Calculated properties

crystal	system	functional	ΔE_rxn for hydrolytic decomposition yielding H2Te [eV per H₂O]
wurtzite zinc telluride	anion: Te	r²SCAN+rVV10	0.52